HSE06 gives the complex formed by a Ca dopant on a Ga site and a F dopant on a N site in wurtzite GaN (space group P6_3mc) a metastable (-1/0) level relative to the valence band maximum of 2.93 eV and a metastable (-1/0) level's depth below the conduction band minimum of 0.27 eV.

r2SCAN gives the complex formed by a F dopant on an O site and a native O interstitial in corundum (Al2O3) (remark: F_O–O_i(0) has rearranged away from the named sites; F_O–O_i(-1) has rearranged away from the named sites) a metastable (-1/0) level relative to the valence band maximum of 1.34 eV.

r2SCAN gives a vacant Ge site in alpha-quartz GeO2 (space group P3_121) (remark: v_Ge(-4) may not be converged; v_Ge can rearrange into a lower defect) a metastable (-4/-3) level relative to the valence band maximum of 3.24 eV.

r2SCAN predicts that Ba on Zr's site in monoclinic ZrO2 (space group P21/c) (remark: the host may rearrange around Ba_Zr(0)) has a metastable (-1/0) level relative to the valence band maximum of 0.84 eV.

HSE06 gives the complex formed by a vacant Ti site and H in an interstitial position in rutile TiO2 (space group P4_2/mnm) (remark: sensitive to the host's soft mode) a metastable (-2/-1) level relative to the valence band maximum of 1.35 eV, a metastable (-2/-1) level's depth below the conduction band minimum of 2.03 eV, a metastable (-3/-2) level relative to the valence band maximum of 0.29 eV and a metastable (-3/-2) level's depth below the conduction band minimum of 3.09 eV.

HSE06 predicts that the complex formed by a F dopant on an O site and a Ti dopant on a Hf site in hafnon (HfSiO4) has a metastable (-2/-1) level relative to the valence band maximum of 7.12 eV, a metastable (-2/-1) level's depth below the conduction band minimum of 0.12 eV, a metastable (-3/-2) level relative to the valence band maximum of 6.15 eV and a metastable (-3/-2) level's depth below the conduction band minimum of 1.09 eV.

HSE06 gives the complex formed by a B dopant on a Be site and a B dopant on a Be site in bromellite (BeO) (remark: the host may rearrange around B_Be–B_Be(-4); B_Be–B_Be(-4) may not be converged) a metastable (-4/-3) level relative to the valence band maximum of 7.61 eV and a metastable (-4/-3) level's depth below the conduction band minimum of 1.96 eV.

r2SCAN gives the complex formed by a Mg dopant on a Hf site and Cu in an interstitial position in monoclinic HfO2 (space group P2_1/c) a metastable (-2/-1) level relative to the valence band maximum of 4.70 eV and a metastable (-3/-2) level relative to the valence band maximum of 4.24 eV.

HSE06 gives the complex formed by an Al dopant on a Sc site and a vacant Sc site in cubic Sc2O3 (space group Ia-3) a metastable (-1/0) level relative to the valence band maximum of 2.09 eV, a metastable (-1/0) level's depth below the conduction band minimum of 3.61 eV, a metastable (-2/-1) level relative to the valence band maximum of 2.00 eV, a metastable (-2/-1) level's depth below the conduction band minimum of 3.70 eV, a metastable (-3/-2) level relative to the valence band maximum of 1.83 eV and a metastable (-3/-2) level's depth below the conduction band minimum of 3.87 eV.

HSE06 gives the complex formed by a N dopant on an O site and H in an interstitial position in quartz (SiO2) (space group P3_221) (remark: N_O–H_i(-2) is lower with its parts further apart) a metastable (-2/-1) level relative to the valence band maximum of 6.31 eV and a metastable (-2/-1) level's depth below the conduction band minimum of 1.47 eV.

HSE06 predicts that P on Si's site next to interstitial O in 4H-SiC (space group P63mc) has a metastable (0/+1) level relative to the valence band maximum of 2.93 eV, a metastable (0/+1) level's depth below the conduction band minimum of 0.21 eV, a metastable (-1/0) level relative to the valence band maximum of 1.61 eV and a metastable (-1/0) level's depth below the conduction band minimum of 1.53 eV.

HSE06 predicts that the complex formed by H in an interstitial position and H in an interstitial position in cubic Y2O3 (space group Ia-3) has a metastable (+1/+2) level relative to the valence band maximum of 4.90 eV, a metastable (+1/+2) level's depth below the conduction band minimum of 0.75 eV, a metastable (0/+1) level relative to the valence band maximum of 1.42 eV, a metastable (0/+1) level's depth below the conduction band minimum of 4.24 eV, a metastable (-1/0) level relative to the valence band maximum of 5.60 eV and a metastable (-1/0) level's depth below the conduction band minimum of 0.05 eV.